Computed values

Task: estimate the GGA-PBEsol result for Cd2TiSnO6 (R3, rhombohedral).
Answer: unit cell volume (hexagonal axes, Z = 3) 373.2 Å³

Q: What does r²SCAN give for CsRbCa2Sb2 (P4mm, tetragonal)?
A: The unit cell volume (6 atoms) is 256.0 Å³.